Computed values

r2SCAN run on monoclinic Ni2Pt8Au in C2/m, no. 12 finished: absolute value of the spin moment μ_S at the Ni site (SOC included) = 1.10 μ_B, absolute value of the spin moment μ_S at the Pt site (SOC included) = 0.22 μ_B, net μ_spin (SOC) = 3.77 μB per formula unit
r2SCAN run on tetragonal MnCuAu2 in I4/mmm, no. 139 finished: absolute value of the spin moment μ_S at the Mn site (SOC included) = 4.18 μ_B
r2SCAN run on monoclinic Th2Cr2C3 in C2/m, no. 12 finished: absolute value of the spin moment μ_S at the Cr site (SOC included) = 1.31 μ_B
r2SCAN+rVV10 run on CaPu2I6 in C2/m finished: absolute value of the spin moment μ_S at the Pu site (SOC included) = 5.34 μ_B